| Formula | Space group | Case | Theory | Remark | Result |
|---|---|---|---|---|---|
| cubic perovskite BaNbO3 | - | - | anisotropic Eliashberg theory in r²SCAN | - | superconducting temperature by anisotropic Eliashberg theory in r2SCAN, with any correction for spin-orbit coupling 0.0 K |
| hexagonal GdPtAs | P63/mmc, no. 194 | - | DFT-r2SCAN | - | magnetisation 1.34 T; spin polarisation at Fermi level 34 % |
| rhombohedral Ca3MgSc3Se8 | R-3m, no. 166 | - | DFT-r2SCAN | - | colour CIELAB (L*) 53; colour CIELAB (a*) 1; colour CIELAB (b*) -9; colour CIELAB (C*) 9 |
| AgCu6In | P-6m2 | - | DFT-PBEsol | - | volume 13.2 Å³ per atom |
| rhombohedral CNH6F | R3m, no. 160 | (0001) plane strained biaxially by +1.5%, remaining dimensions unchanged | rVV10 | - | energy relative to the unstrained cell 0.772 meV/atom; mean in-plane stress, positive in tension 0.962 GPa |
| baddeleyite (ZrO2) | - | niobium substituting for zirconium adjacent to an oxygen interstitial (Nb_{Zr}–O_{i}) | DFT-r2SCAN | Nb_Zr–O_i(+1) is lower with its parts further apart | metastable transition level above valence band (+1/0) 1.58 eV |
| monoclinic C12H12Cl2GaN | P21, no. 4 | - | DFT-r2SCAN | - | r2SCAN gap without the coupling 3.26 eV |
| orthorhombic ZnCoSi2O6 | Pbca, no. 61 | - | DFT-HSE06 | - | sizes of the largest moments within atomic spheres (Co) 2.58 μB |